Simulation summary

At the r2SCAN meta-GGA level, Zr6MnAs2 (space group P-62m) shows a number of 4p electrons per arsenic atom in filled states of 3.8 and an occupied As 4p band centre relative to EF of -3.80 eV.
At the r2SCAN meta-GGA level, Ir1 Ni3 Rh4 (space group C2/m) shows a number of 3d electrons per nickel atom in filled states of 8.7, an occupied Ni 3d band centre relative to EF of -2.19 eV, a number of 4d electrons per rhodium atom in filled states of 8.2, an occupied Rh 4d band centre relative to EF of -3.08 eV, a number of 5d electrons per iridium atom in filled states of 7.8 and an occupied Ir 5d band centre relative to EF of -3.67 eV.
At the r2SCAN meta-GGA level, Cr2 Ni1 Ru1 (space group P4/mmm) shows a number of 3d electrons per chromium atom in filled states of 5.0, an occupied Cr 3d band centre relative to EF of -2.09 eV, a number of 3d electrons per nickel atom in filled states of 8.8, an occupied Ni 3d band centre relative to EF of -2.14 eV, a number of 4d electrons per ruthenium atom in filled states of 7.4 and an occupied Ru 4d band centre relative to EF of -2.81 eV.
According to r²SCAN+rVV10, C15H16N2O6 (space group P21) has a number of 2p electrons per carbon atom in filled states of 2.6, a carbon 2p band centre (filled states only, valence band top at zero) of -5.10 eV, a number of 1s electrons per hydrogen atom in filled states of 0.7, a hydrogen 1s band centre (filled states only, valence band top at zero) of -5.38 eV, a number of 2p electrons per oxygen atom in filled states of 4.5 and an oxygen 2p band centre (filled states only, valence band top at zero) of -3.83 eV.
According to r2SCAN meta-GGA, Hf1 Nb3 Ti1 (space group Cmcm) has a number of 5d electrons per hafnium atom in filled states of 3.0, an occupied Hf 5d band centre relative to EF of -1.63 eV, a number of 3d electrons per titanium atom in filled states of 2.8, an occupied Ti 3d band centre relative to EF of -1.21 eV, a number of 4d electrons per niobium atom in filled states of 4.3 and an occupied Nb 4d band centre relative to EF of -1.56 eV.
At the r2SCAN meta-GGA level, C2 Fe4 Ga1 Zn1 (space group P-6m2) shows a number of 4p electrons per gallium atom in filled states of 2.3, an occupied Ga 4p band centre relative to EF of -4.48 eV, a number of 2p electrons per carbon atom in filled states of 3.4 and an occupied C 2p band centre relative to EF of -5.94 eV.
According to r²SCAN+rVV10, Cl1 I2 Se1 (space group P1) has a number of 4p electrons per selenium atom in filled states of 3.8, a number of 5p electrons per iodine atom in filled states of 4.9, an iodine 5p band centre (filled states only, valence band top at zero) of -1.85 eV, a number of 3p electrons per chlorine atom in filled states of 5.3 and a chlorine 3p band centre (filled states only, valence band top at zero) of -2.62 eV.
At the r2SCAN meta-GGA level, ScPd5Al4 (space group P4/mmm) shows a number of 3d electrons per scandium atom in filled states of 1.8, an occupied Sc 3d band centre relative to EF of -2.20 eV, a number of 4d electrons per palladium atom in filled states of 9.3, an occupied Pd 4d band centre relative to EF of -4.03 eV, a number of 3p electrons per aluminum atom in filled states of 2.2 and an occupied Al 3p band centre relative to EF of -4.24 eV.